aluminum monotelluride (AlTe) in R-3m was studied in HSE06 hybrid DFT, where its calculated band gap equals 1.59 eV.
Within r2SCAN+rVV10, BiC3N3H6S6 in P-1 is found to have a calculated least direct gap of 2.73 eV and a calculated band gap with spin-orbit coupling of 2.19 eV.
Within r2SCAN+U, Cd$_{2}$FeNpO$_{6}$ in P-1 is found to have a site moments (Fe) of 3.39 μB and a site moments (Np) of 1.14 μB.
P-type transport in cadmium selenide (CdSe) in P6$_{3}$mc was studied in r2SCAN + SOC (remark: The undoped crystal's own electrons and holes change the coefficient by 10 μV/K or more up to 10¹⁸ per cm³ at 900 K, and the second set's often at heavier doping and lower temperature too. Those values hang on the gap, and on giving electrons and holes the same relaxation time. r2SCAN usually makes a gap too narrow. HSE06 gives these bands a gap of 1.43 eV), where its highest power factor over relaxation time (300 K) equals 5.8 ×10¹⁰ W/(m K² s) and its highest power factor over relaxation time (600 K) equals 13 ×10¹⁰ W/(m K² s).
Al5As2P3 in R3m (+1.5% biaxial strain in the (0001) plane) was studied in DFT (PBEsol) (remark: without LO-TO splitting), where its highest zone-center phonon frequency equals 446 cm⁻¹.
Interstitial Cl in amorphous La2O3 (mean over sites, Fermi level at the valence band's top, against Cl2 molecules) was studied in r2SCAN meta-GGA (remark: the same calculation in HSE06 failed its lab check; a learned potential made the glass), where its formation energy (charge 0) equals -0.71 eV and its formation energy (charge -1) equals -0.44 eV.
CoNi$_{2}$Cd in P4/mmm was studied in DFT (PBEsol), where its orbital moment of the most magnetic element equals 0.082 μB.
PbBiPO6 in P312 (on the lattice of BaBiPO6) was studied in DFT (PBEsol), where its bulk modulus equals 80 GPa.
Li$_{2}$Sn(BO$_{3}$)$_{2}$ in P-3 was studied in r2SCAN+rVV10, where its distance to the next valence band equals 0.00 eV.
ScRuP in P-62m was studied in r2SCAN meta-GGA, where its calculated band gap equals 0.00 eV.
TiZnSn in P6$_{3}$/mmc was studied in MACE-MPA-0 (machine-learned potential) (remark: doubtful: the cell is unstable against strain in DFT), where its elastic constant C11 equals 94.02 GPa, its elastic constant C12 equals 105.2 GPa, its elastic constant C13 equals 65.88 GPa, its elastic constant C33 equals 146.3 GPa and its elastic constant C44 equals 59.87 GPa.
Within r2SCAN+rVV10, hexagonal Tl (0001)/cubic Fe$_{3}$O$_{4}$ (111) is found to have a work of separation of 1.14 J/m², a shortest distance across of 2.49 Å and a contact potential of -1.39 eV.
Ba5Sr2Ca2 in P-1 was studied in r2SCAN meta-GGA, where its density equals 3.02 g/cm³.
Within r2SCAN+rVV10, the (001) surface of AgSn2Sb3 in Cc (ending in 3 Sb over 2 Sn and, on the other side, ending in Ag over 2 Sn) is found to have a mean surface energy of 0.54 J/m² and a mean tensile surface stress averaged over directions of 0.4 N/m.
Ca$_{3}$Ni$_{7}$Zn$_{2}$ in R-3m was studied in r2SCAN meta-GGA, where its resistivity at 300 K (a) equals 31 μΩ cm and its resistivity at 300 K (c) equals 44 μΩ cm.
Within r2SCAN+rVV10, a neutral tellurium vacancy defect (Vac$_{\mathrm{Te}}$) (site 4 of 4) in Cu$_{3}$Ga$_{3}$Se$_{2}$Te$_{4}$ in Cc (24-atom host supercell, chemical potentials taken from the elemental phases) is found to have a formation energy of 2.49 eV.
A barium vacancy defect (Vac$_{\mathrm{Ba}}$) in BaZn$_{2}$Si$_{2}$O$_{7}$ in Cmcm was studied in HSE06 hybrid DFT, where its transition level above valence band (0/-1) equals 1.00 eV, its transition level below conduction band (0/-1) equals 4.26 eV, its transition level above valence band (-1/-2) equals 1.13 eV and its transition level below conduction band (-1/-2) equals 4.14 eV.
SrHgAl in Imm2 was studied in r2SCAN meta-GGA, where its absorption of a small sphere in water (400 to 700 nm) equals 18 μm²/μm³ and its absorption of a small sphere in water (700 to 1350 nm) equals 5.6 μm²/μm³.
Pd$_{8}$AgSn$_{2}$ in Immm was studied in r2SCAN meta-GGA, where its absorption of a small sphere in water (400 to 700 nm) equals 21 μm²/μm³ and its absorption of a small sphere in water (700 to 1350 nm) equals 4.9 μm²/μm³.
Within r2SCAN+rVV10, monolayer SnS$_{2}$/Ta$_{2}$Se is found to have a unrelaxed work of separation of 0.361 J/m², a spacing of 3.197 Å, a work function of the contact of 3.766 eV and a change of vacuum level on adding the sheet of 1.382 eV.
Within r2SCAN+U+rVV10, Rb$_{3}$W$_{2}$Cl$_{9}$ in P6$_{3}$/mmc is found to have an electron mass (in the ab plane) of 4.2 m_e and an electron mass (along c) of 5.5 m_e.
Within r2SCAN meta-GGA, Mg2InSbN4 in Pmn21 is found to have a spontaneous polarisation of 113 μC/cm², a switching barrier upper bound of 99.1 meV/atom, a polar well depth upper bound of 99.1 meV/atom, an ideal switching field upper bound of 28.9 MV/cm and a non-polar reference's energy above the crystal of 99.1 meV/atom.
Pt$_{9}$Zn$_{2}$Sb in P4/mmm was studied in r2SCAN meta-GGA, where its electrons per atom (filled shells, Sb 5p) equals 3.0 and its band centre from the Fermi level (filled shells, Sb 5p) equals -5.78 eV.
nitrogen (N) in Immm (at a pressure of 4.5 GPa) was studied in HSE06+BSE, where its binding energy of the lowest direct exciton equals 4.811 eV, its energy of the lowest bright exciton equals 7.410 eV, its onset of strong absorption (10 per μm) equals 7.283 eV, its reflectance at 589 nm equals 4.647 % and its refractive index at 589 nm equals 1.550. As measured, N2 (solid) at ambient pressure has a refractive index of 1.22 (at 488 nm, 60 K).